First-principles data

ScCo2AlGa (Cmmm, orthorhombic) ((1+1) SL) was studied in HSE06, where its calculated VBM–CBM gap equals 0.00 eV.